Computed values

Y2GeSb (space group Cmcm)
functional: r2SCAN+rVV10
unscreened plasma energy of free electrons: 2.60 eV
least unscreened plasma energy over polarisations: 1.79 eV
lowest plasmon: 15.20 eV
sunlight absorbed by an opaque piece: 55 %
daylight through a 10 nm film: 31 %
width of hyperbolic range: 0.00 eV

Zr2AuGa3 (space group Cm)
functional: r2SCAN
unscreened plasma energy of free electrons: 3.16 eV
least unscreened plasma energy over polarisations: 2.88 eV
lowest plasmon: 15.07 eV
sunlight absorbed by an opaque piece: 46 %
daylight through a 10 nm film: 22 %
width of hyperbolic range: 0.00 eV

NiAgIn4 (space group P4/mmm)
functional: r2SCAN
unscreened plasma energy of free electrons: 6.96 eV
least unscreened plasma energy over polarisations: 6.34 eV
lowest plasmon: 11.35 eV
plasmonic quality −ε1/ε2 at 633 nm: 0.03
sunlight absorbed by an opaque piece: 26 %
daylight through a 10 nm film: 13 %

AgSnGe2Se4 (space group Fmm2)
functional: r2SCAN
unscreened plasma energy of free electrons: 3.08 eV
least unscreened plasma energy over polarisations: 2.91 eV
lowest plasmon: 16.62 eV
sunlight absorbed by an opaque piece: 51 %
daylight through a 10 nm film: 20 %
width of hyperbolic range: 0.00 eV

Sc5PdCu4 (space group P4/mmm)
functional: r2SCAN
unscreened plasma energy of free electrons: 5.06 eV
least unscreened plasma energy over polarisations: 4.16 eV
lowest plasmon: 12.71 eV
plasmonic quality −ε1/ε2 at 633 nm: 0.53
sunlight absorbed by an opaque piece: 39 %
daylight through a 10 nm film: 55 %

AuZrTe2 (space group Amm2)
functional: r2SCAN+rVV10
unscreened plasma energy of free electrons: 4.43 eV
least unscreened plasma energy over polarisations: 1.44 eV
lowest plasmon: 16.67 eV
sunlight absorbed by an opaque piece: 50 %
daylight through a 10 nm film: 33 %
width of hyperbolic range: 0.55 eV

Sc6PtP2S3 (space group C2/m)
functional: r2SCAN
unscreened plasma energy of free electrons: 2.84 eV
least unscreened plasma energy over polarisations: 2.07 eV
lowest plasmon: 17.63 eV
sunlight absorbed by an opaque piece: 55 %
daylight through a 10 nm film: 54 %
width of hyperbolic range: 0.00 eV

TbHg3 (space group P6_3/mmc)
functional: r2SCAN
unscreened plasma energy of free electrons: 5.09 eV
plasmonic quality −ε1/ε2 at 633 nm: 0.95
sunlight absorbed by an opaque piece: 29 %
daylight through a 10 nm film: 30 %
mean interband ε2 from 800 to 2500 nm: 50

MgAu2 (space group Cmcm)
functional: r2SCAN
unscreened plasma energy of free electrons: 7.08 eV
least unscreened plasma energy over polarisations: 6.56 eV
plasmonic quality −ε1/ε2 at 633 nm: 1.5
sunlight absorbed by an opaque piece: 23 %
daylight through a 10 nm film: 32 %
width of hyperbolic range: 0.00 eV

Ta4AlGe (space group P4/mcc)
functional: r2SCAN
unscreened plasma energy of free electrons: 3.50 eV
least unscreened plasma energy over polarisations: 2.53 eV
lowest plasmon: 20.34 eV
sunlight absorbed by an opaque piece: 45 %
daylight through a 10 nm film: 19 %
width of hyperbolic range: 0.00 eV

Mg5Pt10Si16 (space group F-43m)
functional: r2SCAN
unscreened plasma energy of free electrons: 1.62 eV
lowest plasmon: 20.26 eV
sunlight absorbed by an opaque piece: 53 %
daylight through a 10 nm film: 25 %
mean interband ε2 from 800 to 2500 nm: 15

Ti6BiN (space group R-3m)
functional: r2SCAN
unscreened plasma energy of free electrons: 2.55 eV
least unscreened plasma energy over polarisations: 2.23 eV
lowest plasmon: 16.01 eV
sunlight absorbed by an opaque piece: 44 %
daylight through a 10 nm film: 17 %
width of hyperbolic range: 0.00 eV